Calculated properties

According to r2SCAN, Na4Pd7As6 (Im-3m) has a total magnetic moment per formula unit of 0.00 μ_B.